We ran r²SCAN on Ca2Ir2Sn3 (C2/m) (remark: metallic, and in good metals electrons carry most of the heat) and found that its B/G ratio is 2.04, its speed of longitudinal sound waves is 4.12 km s⁻¹, its S-wave velocity VS is 2.24 km s⁻¹, its mean acoustic wave velocity is 2.50 km s⁻¹, its θ_Debye is 264 K and its minimum lattice thermal conductivity is 0.60 W/m-K.

When C15H15Cl5Cu5N3S3 (Cm) is calculated with r2SCAN+rVV10, the B/G ratio is 3.04, the speed of longitudinal sound waves is 3.81 km s⁻¹, the S-wave velocity VS is 1.82 km s⁻¹, the mean acoustic wave velocity is 2.05 km s⁻¹, the θ_Debye is 267 K and the minimum lattice thermal conductivity is 0.79 W/m-K.

When Nb3Fe8Ga (P3m1) is calculated with r²SCAN (remark: metallic, and in good metals electrons carry most of the heat), the B/G ratio is 1.97, the speed of longitudinal sound waves is 5.72 km s⁻¹, the S-wave velocity VS is 3.15 km s⁻¹, the mean acoustic wave velocity is 3.51 km s⁻¹, the θ_Debye is 440 K and the minimum lattice thermal conductivity is 1.2 W/m-K.

When Y2AgSb4 (P-4m2) is calculated with r2SCAN+rVV10 (remark: metallic, and in good metals electrons carry most of the heat), the B/G ratio is 2.33, the speed of longitudinal sound waves is 3.99 km s⁻¹, the S-wave velocity VS is 2.08 km s⁻¹, the mean acoustic wave velocity is 2.33 km s⁻¹, the θ_Debye is 233 K and the minimum lattice thermal conductivity is 0.51 W/m-K.